Calculated properties

formula	space group	system	functional	full width at half maximum of the emission band at 300 K for hole capture at charge 0 [eV]
Li2CN2	I4/mmm	N vacancy defect (Vac_N)	r2SCAN with HSE06 band edges	0.95